compound	symmetry	functional	remark	result	measured
rubidium zinc oxide Rb2Zn2O3	P21/c	vdW-DF3-opt2	-	net magnetization 0.00 μ_B/atom	-
Y-Co compound YCo2	P6/mmm	r2SCAN meta-GGA	-	ε2^inter(0.5 eV) 35; ε2^inter(0.75 eV) 24; ε2^inter(1 eV) 21; ε2^inter(1.25 eV) 25; ε2^inter(1.5 eV) 26; ε2^inter(2 eV) 29	-
KGeO6I	P312	DFT (PBEsol)	-	atomic volume 14.8 A^3/atom	-
3C-Ag(110)/cubic CdSe(110) interface, lattice match 3	-	r2SCAN+rVV10 with HSE06 band edges	this method failed a lab check: a barrier's change between two metals on one substrate	n-type Schottky barrier height 0.151 eV; p-type Schottky barrier height 1.24 eV	Ag on CdSe: Schottky barrier for electrons 0.43 eV (298 K, vacuum-cleaved surface, photoresponse)